## Sc₂S₃ [P-1, #2], electrons as charge carriers
HSE06 + SOC results
largest ratio of power factor to scattering time at 300 K: 19 ×10¹⁰ W/(m K² s)
largest ratio of power factor to scattering time at 600 K: 32 ×10¹⁰ W/(m K² s)
largest ratio of power factor to scattering time at 900 K: 44 ×10¹⁰ W/(m K² s)

## V₂Sc₂O₇ [C2/m, #12], S at the O position (S_O) (2-fold site), 14.3% S
LAK results
theoretical largest gap near E_F: 1.366 eV
theoretical energy of the lowest unoccupied state relative to the highest occupied state: 0.542 eV

## In0.5625Ga0.4375Sb/In0.8125Al0.1875As0.3125Sb0.6875 on InAs0.625Sb0.375(110)
HSE06 + SOC results
electron barrier from In₀.₅₆₂₅Ga₀.₄₃₇₅Sb into In₀.₈₁₂₅Al₀.₁₈₇₅As₀.₃₁₂₅Sb₀.₆₈₇₅: -0.117 eV
theoretical energy gap of In₀.₈₁₂₅Al₀.₁₈₇₅As₀.₃₁₂₅Sb₀.₆₈₇₅: 0.379 eV

## CdMgSi₂As₄ [I-4, #82]
PBEsol+D3 results
remark: without LO-TO splitting
highest Γ-point phonon frequency: 402 cm⁻¹

## Ir₂MgSc₈ [C2/m, #12]
DFT (r2SCAN) results
number of electrons outside the atoms per formula unit: 0.05

## UCs₄Se₅ [I4, #79], at 300 K
r2SCAN+rVV10 results
third-order anharmonic force in classically sampled thermal configurations as a percent of the harmonic force: 23
four-phonon share of heat-carrying phonon scattering in per cent: 12
percent of lattice heat conduction due to interband phonon tunneling: 15

## PtSmGe [Pnma, #62]
DFT (r2SCAN) results
average volume per atom: 20 Å3/atom

## ScNi₂/SiGe(110) metal-semiconductor junction
r2SCAN with HSE06 band edges results
remark: this method failed its lab check
electron injection barrier: 0.52 eV
hole injection barrier: 0.52 eV

## Pd₄Ti₂HfAs₄ [Pm, #6]
DFT (r2SCAN) results
E_f: -0.8 eV atom⁻¹

## RuY₂O₆ [P2₁/c, #14]
DFT (r2SCAN) results
G-modulus: 45.5 GPa
elastic modulus (E): 116 GPa
ν: 0.27
density: 5.41 g/cm3
bulk modulus −V(∂P/∂V): 67.9 GPa
universal anisotropic index: 2.0

## InIr₂Y₂ [Immm, #71], +3% biaxial strain in the (100) plane
DFT (PBEsol) results
lowest Γ-point phonon frequency excluding acoustic modes (imaginary reported as negative): 79.07 cm⁻¹

## Sr₃P₄ [Fdd2, #43], Ge at the P position (GeP), site 16b at 0.08 0.5 1.0
hybrid DFT (HSE06) results
ε(0/+) − E_v: 0.30 eV
E_c − ε(0/+): 1.19 eV
ε(-/0) − E_v: 0.76 eV
E_c − ε(-/0): 0.74 eV

## K₃SH [Pm-3m, #221]
hybrid DFT (HSE06) results
effective mass of electrons: 0.50 m₀

## Ga₆TiSc₅ [C2/m, #12]
DFT (r2SCAN) results
DOS at the Fermi level: 0.47 per eV per atom

## C₁₇H₁₄O₃ [Cmc2₁, #36]
r2SCAN+rVV10 results
E_f: -0.2 eV atom⁻¹

## NiHf₂(101) surface [I4/mcm, #140], 10.0 Å film
MS2 results
remark: doubtful: it includes the strain energy of another functional's geometry
surface energy: 2.2 J m⁻²